DFT results

Compound; Symmetry; Method; Result
HfSi5N8; R-3m; DFT (PBEsol); volume of the unit cell (hexagonal axes, Z = 3) 384.8 Å³
LiCrSSe; R3m; PET-OMat-S (machine-learned potential); "volume of the unit cell (hexagonal axes, Z = 3) 206.8 Å³; volume per atom 17.23 Å³"
Dy5Zr3Ir2Al2; F-43m; DFT (r2SCAN); "volume of the unit cell 2268 Å³; number of atoms in the cell 96; volume per atom 23.63 Å³"
Fe4B3; #15; DFT (r2SCAN); "volume of the unit cell 242.2 Å³; number of atoms in the cell 28"
ZnSiCl6; #148; DFT (PBE); volume of the unit cell (hexagonal axes, Z = 3) 516.0 Å³
PtGa; #194; CHGNet 0.3.0 (machine-learned potential); "volume of the unit cell 68.81 Å³; number of atoms in the cell 4"
Au4PdSn3; #25; DFT (PBEsol); "volume of the unit cell 169.2 Å³; number of atoms in the cell 8"
LaRuSn; #129; DFT (PBEsol); "volume of the unit cell 146.2 Å³; number of formula units Z 2"
Zr3Pd2Ni2Bi2Sb2; #6; DFT (r2SCAN); volume of the unit cell (11 atoms) 229.9 Å³
LaSiCN; #24; hybrid DFT (HSE06); volume of the unit cell (Z = 4) 219.4 Å³
RbLu2ScO5; #187; r2SCAN+rVV10; volume of the unit cell (9 atoms) 130.0 Å³
Pb2SSe; #123; DFT (r2SCAN); volume of the unit cell (4 atoms) 112.5 Å³